First-principles data

DFT-LDA gives Li2TeI3Br3 (Cm) a volume of the unit cell (Z = 2) of 524.2 Å³.
hybrid DFT (HSE06) predicts that YTaO4 (Cmc21) has a volume of the unit cell of 316.1 Å³ and a number of formula units Z of 4.
DFT (r2SCAN) predicts that SrNiGe (Pnma) has a volume of the unit cell (12 atoms) of 270.5 Å³.
DFT (r2SCAN) predicts that W3ReB4 (Amm2) has a volume of the unit cell (16 atoms) of 163.8 Å³.
DFT (r2SCAN) gives alpha-sodium metavanadate a volume of the unit cell of 553.6 Å³ and a number of formula units Z of 8.
hybrid DFT (HSE06) gives SrAu2O2 (I41/amd) a volume of the unit cell (Z = 4) of 356.2 Å³.
GFN1-xTB (tight binding) predicts that hcp ruthenium (P6_3/mmc) has a volume of the unit cell (2 atoms) of 28.14 Å³.
MACE-MPA-0 (machine-learned potential) gives AgAlSiTe3Se (P1) a volume of the unit cell of 212.2 Å³ and a number of atoms in the cell of 7.